Computed values

Formula  Symmetry  Theory  Result
Ba2ZnSi2S7  C2/c  r2SCAN+rVV10  rms displacement along one axis at 0 K (Ba) 0.042 Å; rms displacement along one axis at 0 K (Zn) 0.048 Å; rms displacement along one axis at 0 K (Si) 0.049 Å; rms displacement along one axis at 0 K (S) 0.055 Å
Ag1 F4 O1 V1  #14  r²SCAN  rms displacement along one axis at 0 K (Ag) 0.052 Å; rms displacement along one axis at 0 K (V) 0.046 Å; rms displacement along one axis at 0 K (O) 0.073 Å; rms displacement along one axis at 0 K (F) 0.071 Å
V4Co5As5  I-4  r²SCAN  rms displacement along one axis at 0 K (V) 0.037 Å; rms displacement along one axis at 0 K (Co) 0.036 Å; rms displacement along one axis at 0 K (As) 0.036 Å
N12 P6 S1 Zn4  #217  r²SCAN  rms displacement along one axis at 0 K (Zn) 0.041 Å; rms displacement along one axis at 0 K (P) 0.036 Å; rms displacement along one axis at 0 K (N) 0.050 Å; rms displacement along one axis at 0 K (S) 0.047 Å